formula; space group; theory; remark; result
K2PbSnO3; R3m; hybrid DFT (HSE06); -; net magnetic moment per formula unit 0.00 μB
AgSbTe; Pnma; hybrid DFT (HSE06); -; net magnetic moment per formula unit 0.00 μB
orthorhombic Pt3Si; -; DFT (r2SCAN); -; magnetic moment per formula unit 0.00 μB
MnPd; P4/mmm; rVV10; "not the ground state; doubtful: it relaxed to a cell whose proportions differ from the given one's by over 8%"; total magnetic moment per formula unit 4.42 μB
Tl2BeGeTe4; I-42m; r2SCAN+rVV10; -; total spin moment per formula unit 0.00 μB
LaTh2FeSb6; C222; DFT (r2SCAN); -; magnetic moment per formula unit 0.00 μB
FePt2; I41/amd; HISS; -; net magnetic moment 3.85 μB/formula unit
Fe2CoSn3; Cmmm; DFT (r2SCAN); -; magnetic moment per formula unit 6.61 μB